Simulation summary

Crystal & Space group & System & Method & Result \\
\hline
intermetallic SrNi4In2 & I4/mcm, #140 & (101) slab, 8.3 Å film & DFT (r2SCAN) & surface energy 1.2 J/m2 \\
Y3Mg3Rh2Ga & P-62m & - & DFT (r2SCAN) & bulk modulus 76 GPa \\
intermetallic FePd2Pt9 & P4/mmm, #123 & - & r2SCAN + SOC & magnetic anisotropy constant -1.45 MJ/m³; magnetic anisotropy energy -1.6 meV per magnetic atom \\
Ba4Ag2O (barium silver oxide) & P21/m, #11 & - & DFT (r2SCAN) & volume 40 Å³/atom \\
Cu3PS4 & I-42m, #121 & at 300 K & DFT (r2SCAN) & lattice thermal conductivity 4.4 W/(m K); isotopically pure lattice thermal conductivity 4.4 W/(m K); lattice thermal conductivity in 100 nm grains 2.2 W/(m K); lattice thermal diffusivity 2.1 mm²/s; isochoric heat capacity 2.14 MJ/(m³ K); heat capacity weighted anharmonic linewidth percent of frequency 3.8 \\
RbLiZnF6 (rubidium lithium zinc fluoride) & P312, #149 & - & WC & volume 16 Å³/atom \\
LaLuGeN2O2 & P3m1, #156 & - & DFT (r2SCAN) & theoretical band gap 1.8 eV \\
intermetallic Zr5Fe2Au & I4/mcm, #140 & - & DFT (r2SCAN) & states at the Fermi level 0.82 per eV per atom \\